Formula; Space group; Method; Result
tetragonal Hf2GeSb3; P-4m2, tetragonal; r²SCAN+rVV10; "volume of the conventional unit cell 132.1 Å³; number of formula units Z 1; volume per atom 22.02 Å³"
trigonal InGa3Sb2As2; P3m1, trigonal; DFT (LDA); "unit cell volume 210.9 Å³; number of formula units Z 1; volume per atom 26.36 Å³"
cubic Zr7Te; Fm-3m, cubic; MACE-MPA-0 (machine-learned potential); "cell volume (Z = 4) 709.6 Å³; volume per atom 22.17 Å³"
Ti4In2NO; P-3m1; MACE-MPA-0 (machine-learned potential); "unit cell volume 116.3 Å³; number of atoms in the cell 8; volume per atom 14.53 Å³"